DFT results

DFT (r2SCAN) run on YSeF in P21/m, #11 finished: hole effective mass along the b axis = 0.31 m0, hole effective mass at 11° from the normal to the bc plane = 1.5 m0, m* of holes at 11° from the c-axis = 1.7 m0